First-principles data

CmRhIr (Imma); r2SCAN; total magnetic moment: 6.97 μB per formula unit; magnetisation μ_0M: 1.50 T; spin polarization at E_F: 12 %
NaCm₃SiS₇ (P6₃); r2SCAN; total magnetic moment: 0.00 μB per formula unit
LuCm3V4O16 (C222); r2SCAN; total magnetic moment: 7 μB per formula unit; magnetisation μ_0M: 0.25 T